First-principles data

Within PET-OMAD-S (machine-learned potential), CdInGaTe4 (space group I-4) is found to have a mean coefficient of linear thermal expansion at room temperature of 6.881 ×10⁻⁶ K⁻¹, an average Grüneisen parameter at room temperature of 0.506, a constant-pressure heat capacity at room temperature of 170.10 J/(mol K) and an entropy at 298.15 K of 318.08 J/(mol K). Within PET-OMAD, anharmonic (SCPH), at 300 K (on a structure that the potential relaxed and DFT didn't), SrSn4Te5 (space group I4/mmm) (temperature: 300) is found to have a V(300 K) from SCPH with an ML potential of 32.80 Å³ per atom and a vibrational entropy at room temperature from SCPH with a machine-learning potential of 512 J/(mol K). Ga3NAs2 (space group I-4m2) was studied in PBEsol, where its minimum optical phonon frequency ω_min at the Γ point (imaginary modes negative) equals 63.90 cm⁻¹, its mean coefficient of linear thermal expansion at room temperature equals 7.223 ×10⁻⁶ K⁻¹, its average Grüneisen parameter at room temperature equals 0.962, its constant-pressure heat capacity at room temperature equals 134.94 J/(mol K) and its entropy at 298.15 K equals 174.96 J/(mol K). Na2HgGe (space group Cmcm) (element: Na) was studied in PET-OMAD, harmonic, at constant volume, on a structure that the potential relaxed and DFT didn't, where its constant-volume heat capacity CV at 298 K (MLIP, harmonic approximation) equals 97.2 J/(mol K). Within PBEsol, rock-salt KF is found to have a mean coefficient of linear thermal expansion at room temperature of 32.62 ×10⁻⁶ K⁻¹, an average Grüneisen parameter at room temperature of 1.586, a constant-pressure heat capacity at room temperature of 49.40 J/(mol K) and an entropy at 298.15 K of 66.38 J/(mol K). In the lab, it shows a linear thermal expansion coefficient of 31.4 10⁻⁶/K (cubic), a Grüneisen parameter of 1.45 (298 K, thermal expansion), a heat capacity of 49.1 J/(mol K) (298 K) and a standard entropy of 66.5 J/(mol K) (NaCl type, 298 K). Cd2STe (space group P3m1) was studied in PBEsol, where its entropy at 298.15 K equals 170.64 J/(mol K). Within PBEsol, ScInSi2O7 (space group C2) is found to have an average ε∞ of 3.546, a mean coefficient of linear thermal expansion at room temperature of 2.142 ×10⁻⁶ K⁻¹, an average Grüneisen parameter at room temperature of 0.434, a constant-pressure heat capacity at room temperature of 187.4 J/(mol K), an entropy at 298.15 K of 177.4 J/(mol K) and a polarization-averaged long-wavelength refractive index of 1.883. LaTcSi2 (space group Cmcm) was studied in a learned potential, quasi-harmonic to first order, at constant pressure, on a structure that the potential relaxed and DFT didn't, where its heat capacity at constant pressure at 300 K by a learned potential equals 90.8 J/(mol K). Within PBEsol, K4ZnP2 (space group R-3m) is found to have an entropy at 298.15 K of 287.84 J/(mol K). LiTcO4 (space group Fd-3m) was studied in a learned potential, quasi-harmonic to first order, at constant pressure, on a structure that the potential relaxed and DFT didn't, where its heat capacity at constant pressure at 300 K by a learned potential equals 112.2 J/(mol K). Within PET-OMat, harmonic (on a structure that the potential relaxed and DFT didn't), YIrH3 (space group P-3m1) (element: H) is found to have a MLIP ratio of the top to the bottom of the first phonon gap (1 if gapless) of 2.18, a MLIP zero-point energy E_ZPE of 128.5 meV/atom, a vibrational entropy at 298 K from a machine-learning potential of 87.0 J/(mol K), a constant-volume heat capacity CV at 298 K (MLIP, harmonic approximation) of 69.5 J/(mol K), an average vibrational frequency of H from a machine-learning potential of 1060 cm⁻¹ and a one-dimensional root-mean-square displacement of hydrogen at 298 K (MLIP) of 0.165 angstrom. hcp Ru (space group P6_3/mmc) was studied in LDA, where its entropy at 298.15 K equals 27.21 J/(mol K). Experimentally, it has a standard entropy of 6.839 cal/(mol K) (298.15 K).